First-principles data

[DFT (r2SCAN)] Y4SnCSb in Cmcm: permittivity at 633 nm (ε1) = 8.5, permittivity at 633 nm (ε2) = 12